{"formula": "SnGe3S4", "sg": "Pmmm", "xc": "SevenNet-0 (machine-learned potential)", "cell volume [Å³]": 171.5, "number of atoms in the cell": 8}
{"formula": "Mg2Hg3S5", "sg": "R-3m", "xc": "r2SCAN+SOC", "cell volume (hexagonal axes, 30 atoms) [Å³]": 590.2, "volume per atom [Å³]": 19.67}
{"formula": "RbTaI6", "sg": "F-43m", "xc": "r2SCAN+rVV10", "cell volume (32 atoms) [Å³]": 1444}
{"formula": "Mn3CoNi2", "sg": "P4/mmm", "xc": "DFT (PBEsol)", "volume of the conventional unit cell [Å³]": 69.86, "number of atoms in the cell": 6}